r²SCAN+rVV10 predicts that Si<sub>0.75</sub>La<sub>0.25</sub>O<sub>1.875</sub> glass (remark: a learned potential made the glass) has a mean Born charge (La) of 3.87 e, a mean Born charge (O) of -1.82 e and a mean Born charge (Si) of 3.27 e.
r²SCAN+rVV10 predicts that amorphous Ti48Ta25Ge20Nb7 oxide (remark: a learned potential made the glass) has a mean Born charge (Ge) of 3.97 e, a mean Born charge (Nb) of 6.11 e, a mean Born charge (O) of -2.42 e, a mean Born charge (Ta) of 6.21 e and a mean Born charge (Ti) of 5.02 e.
r²SCAN+rVV10 predicts that Si<sub>0.86</sub>Ti<sub>0.14</sub>O<sub>2</sub> glass (remark: a learned potential made the glass; the cells have voids) has a mean Born charge (O) of -1.71 e, a mean Born charge (Si) of 3.35 e and a mean Born charge (Ti) of 3.69 e.
r²SCAN+rVV10 gives amorphous Si93Zr7 oxynitride with 76% N (remark: a learned potential made the glass) a mean Born charge (N) of -2.42 e, a mean Born charge (O) of -2.03 e, a mean Born charge (Si) of 3.30 e and a mean Born charge (Zr) of 4.49 e.
r²SCAN+rVV10 predicts that Zr<sub>0.58</sub>Ta<sub>0.3</sub>Si<sub>0.12</sub>O<sub>2.15</sub> glass (remark: a learned potential made the glass) has a mean Born charge (O) of -2.44 e, a mean Born charge (Si) of 3.71 e, a mean Born charge (Ta) of 5.87 e and a mean Born charge (Zr) of 5.24 e.
r²SCAN+rVV10 predicts that amorphous La59Ti41 oxide (remark: a learned potential made the glass) has a mean Born charge (La) of 4.24 e, a mean Born charge (O) of -2.53 e and a mean Born charge (Ti) of 4.41 e.
r²SCAN+rVV10 predicts that Sn<sub>0.62</sub>In<sub>0.26</sub>Zn<sub>0.12</sub>O<sub>1.75</sub> glass (remark: a learned potential made the glass) has a mean Born charge (In) of 3.38 e, a mean Born charge (O) of -2.09 e, a mean Born charge (Sn) of 4.04 e and a mean Born charge (Zn) of 2.22 e.
r²SCAN+rVV10 predicts that Ge<sub>19</sub>S<sub>37</sub>Si<sub>30</sub>Te<sub>14</sub> glass (remark: a learned potential made the glass) has a mean Born charge (Ge) of 1.05 e, a mean Born charge (S) of -1.65 e, a mean Born charge (Si) of 1.80 e and a mean Born charge (Te) of -1.01 e.
r²SCAN+rVV10 gives As<sub>48</sub>Se<sub>52</sub> glass (remark: a learned potential made the glass) a mean Born charge (As) of 1.30 e and a mean Born charge (Se) of -1.20 e.
r²SCAN+rVV10 gives Ge<sub>13</sub>Se<sub>65</sub>Te<sub>22</sub> glass (remark: a learned potential made the glass) a mean Born charge (Ge) of 2.43 e, a mean Born charge (Se) of -0.74 e and a mean Born charge (Te) of 0.74 e.
r²SCAN+rVV10 predicts that Zr<sub>0.44</sub>La<sub>0.22</sub>Si<sub>0.2</sub>Hf<sub>0.14</sub>O<sub>1.89</sub> glass (remark: a learned potential made the glass) has a mean Born charge (Hf) of 4.76 e, a mean Born charge (La) of 4.23 e, a mean Born charge (O) of -2.36 e, a mean Born charge (Si) of 3.46 e and a mean Born charge (Zr) of 4.92 e.
r²SCAN+rVV10 gives amorphous Si72Ca16P6Ti6 oxide (remark: a learned potential made the glass) a mean Born charge (Ca) of 2.36 e, a mean Born charge (O) of -1.70 e, a mean Born charge (P) of 3.52 e, a mean Born charge (Si) of 3.27 e and a mean Born charge (Ti) of 3.96 e.
r²SCAN+rVV10 gives amorphous Sb30Ge17Te34Se19 (remark: a learned potential made the glass) a mean Born charge (Ge) of 2.37 e, a mean Born charge (Sb) of 2.88 e, a mean Born charge (Se) of -2.53 e and a mean Born charge (Te) of -2.30 e.
r²SCAN+rVV10 gives ZrHfO<sub>x</sub>N<sub>y</sub> glass (Zr:Hf = 61:39, O:N = 50:50) (remark: a learned potential made the glass) a mean Born charge (Hf) of 4.86 e, a mean Born charge (N) of -3.45 e, a mean Born charge (O) of -2.79 e and a mean Born charge (Zr) of 5.06 e.
r²SCAN+rVV10 predicts that Ta<sub>0.54</sub>Ge<sub>0.26</sub>Ti<sub>0.2</sub>O<sub>2.27</sub> glass (remark: a learned potential made the glass) has a mean Born charge (Ge) of 3.95 e, a mean Born charge (O) of -2.33 e, a mean Born charge (Ta) of 6.08 e and a mean Born charge (Ti) of 4.83 e.
r²SCAN+rVV10 predicts that Sn<sub>0.65</sub>Zn<sub>0.35</sub>O<sub>1.65</sub> glass (remark: a learned potential made the glass) has a mean Born charge (O) of -2.07 e, a mean Born charge (Sn) of 4.05 e and a mean Born charge (Zn) of 2.25 e.
r²SCAN+rVV10 predicts that Hf<sub>0.53</sub>Ti<sub>0.25</sub>Si<sub>0.22</sub>O<sub>2</sub> glass (remark: a learned potential made the glass) has a mean Born charge (Hf) of 5.01 e, a mean Born charge (O) of -2.33 e, a mean Born charge (Si) of 3.69 e and a mean Born charge (Ti) of 4.67 e.